Computed values

HSE06 gives RhPd₃ (I4/mmm) a total spin moment of 2.85 μB per formula unit.
r2SCAN gives MnZnGe (P6̄2m) (remark: the magnetic order is undecided) a magnetic moment of 1.48 μB per formula unit.
r²SCAN+rVV10 gives Mn₂Ni₂Ga (I4/mmm) a magnetic moment per formula unit of 0.00 μB.
PBEsol gives CoNi3Al2 (P2/m) (remark: another spin order may be lower) a net magnetic moment of 1.64 μB/formula unit.
PBEsol gives Mg2MnAs2O8 (P-1) (remark: another spin order may be lower) a total spin moment of 5.00 μB/formula unit.
r2SCAN predicts that Sr2RuInO6 (Fm-3m) (remark: not the ground state) has a total magnetic moment per formula unit of 3.0 μB.
r²SCAN+rVV10 gives YBiIrSe₅ (C2/m) a magnetic moment of 0.00 μB/formula unit.
PBE predicts that Mn₅B₂Si (I4/mcm) has a net moment of 7.69 μB/formula unit.
r2SCAN predicts that KH₃CO (P2₁/m) has a net moment per formula unit of 0.00 μB.
optB86b-vdW gives LaSbOSe₂ (P2₁/m) a magnetic moment per formula unit of 0.00 μB.
r²SCAN+rVV10 gives CaGa₂Te₄ (I422) a total spin moment of 0.00 μB/formula unit.
LDA predicts that Ba₂FeCoO₆ (Fm3̄m) (remark: another spin order may be lower) has a total magnetic moment of 6.23 μB/formula unit.
r2SCAN gives SrLa3Ni (Pm-3m) a total magnetic moment of 0.58 μB per formula unit.
r2SCAN predicts that BaI₂·H₂O (Pnma) has a net magnetic moment of 0.00 μB/formula unit.
rev-vdW-DF2 predicts that BeICl (Immm) has a magnetic moment per formula unit of 0.00 μB.
PBEsol gives CoCu₂ (C2/m) (remark: another spin order may be lower) a net moment of 1.52 μB/formula unit.
r²SCAN+U+rVV10 gives Cr₇SbO₁₂ (R3̄) a net magnetic moment of 0.00 μB per formula unit.
r²SCAN+rVV10 predicts that Cs2ZnSnTe4 (Fddd) has a magnetic moment of 0.00 μB/formula unit.
r2SCAN predicts that Bi₂UO₆ (P3̄m1) has a net magnetic moment of 0.00 μB per formula unit.
r²SCAN+rVV10 gives Tl₁₇O₇Br₃ (P6₃/mmc) a magnetic moment per formula unit of 0.00 μB.
r2SCAN gives TiCu₂P₂ (P3̄m1) a net magnetic moment of 0.00 μB/formula unit.
r2SCAN gives RhPdAs (P-62m) a net magnetic moment of 0.00 μB/formula unit.
r2SCAN predicts that MnPd₄Ni (P1̄) (remark: another spin order may be lower) has a net moment of 1.33 μB/formula unit.
HISS predicts that CsCl-type NdCd (remark: doubtful: the run may have ended in a false, metastable or unconverged electronic or spin state) has a magnetic moment of 4.18 μB/formula unit.